First-principles data

Pd6Hg9ZnTe2 (space group P-4m2) by r²SCAN+rVV10 => total magnetic moment 0.00 μB per formula unit
Ca4FeO5 (space group C2/m) by PBE+U => total magnetic moment 0.00 μB per formula unit
chromium(II) chloride (space group Pnnm) by r²SCAN+rVV10 (remark: in its own antiferromagnetic order) => total magnetic moment 0.00 μB per formula unit
ScZrSiP (space group Cmcm) by r²SCAN => total magnetic moment 0.00 μB per formula unit